Q: What does r2SCAN+rVV10 give for NaAlSi (P4/nmm)?
A: The cell volume V (6 atoms) is 122.6 Å³ and the volume per atom is 20.43 Å³.

Task: estimate the r2SCAN+rVV10 result for Cs3Ca2Br4Cl3 (Immm).
Answer: cell volume V (Z = 2) 864.0 Å³ and volume per atom 36.00 Å³